First-principles data

According to DFT (r2SCAN), tetragonal Zn2Ir4ZrHf (space group P4/mmm) has a quadrupole coupling size (Zr) of 0.716 MHz and a highest NQR line (Zr) of 0.215 MHz.

At the DFT (r2SCAN) level, monoclinic Bi6La3SbAs2 (space group C2/m) (+1% biaxial strain in the (010) plane) shows a lowest optical phonon at the zone centre (negative if imaginary) of 16.98 cm⁻¹.

According to DFT (r2SCAN), monoclinic TaScCa2O6 (space group P2_1/c) has a highest mode slope of 4.8 cm-1/GPa, a highest mode Gruneisen parameter of 0.99, a least Gruneisen parameter of modes from 50 cm-1 of 0.7 and a bulk modulus of 169 GPa.

At the r2SCAN+rVV10 level, orthorhombic CuBaSb3 (space group Cmcm) shows a nearest neighbours (Cu–Sb) of 2.63 Å and a nearest neighbours (Ba–Sb) of 3.52 Å.

According to DFT (r2SCAN), cubic ThAc3O6 (space group Ia-3) has a density of 8.39 g/cm³, an energy above competing phases of 41 meV/atom and a cohesive energy of 6.96 eV/atom.

According to r2SCAN+rVV10, C38H24Co2N6O10 (space group P-1) has an energy of formation of -0.25 eV/atom.

According to DFT (r2SCAN), a solid solution of osmium in copper at a temperature of 550 K has a free energy of segregation to grain boundaries of -0.165 eV, a segregation energy at the deepest site of -0.255 eV and a volume added per dissolved atom of 3.76 Å³.

According to Boltzmann equation in PET-MAD, on a structure that the potential relaxed and DFT didn't, MgZn3N2I2 (space group Pbca) (temperature: 300) has a share of the lattice thermal conductivity that is tunnelling between modes at 300 K by the Boltzmann equation in a learned potential of 47.45 %, a share of the heat-carrying phonons' scattering that is by four-phonon collisions at 300 K by the Boltzmann equation in a learned potential of 13.2 %, a free path beyond which half of the heat is carried at 300 K by the Boltzmann equation in a learned potential of 2.4 nm, a lattice thermal conductivity along a at 300 K by the Boltzmann equation in a learned potential of 0.83 W/(m K), a lattice thermal conductivity along b at 300 K by the Boltzmann equation in a learned potential of 0.74 W/(m K) and a lattice thermal conductivity along c at 300 K by the Boltzmann equation in a learned potential of 0.75 W/(m K).